Simulation summary

monolayer PbI2 on TaN(100) / r²SCAN+rVV10 (remark: the sheet didn't stay whole) / work function of the contact 3.10 eV